First-principles data

## TiSnO (space group No. 156)
PBE results
cell volume V (Z = 1): 61.53 Å³
volume per atom: 20.51 Å³

## Hf2Ta4C5 (space group C2/c)
r²SCAN results
cell volume V (44 atoms): 549.6 Å³
volume per atom: 12.49 Å³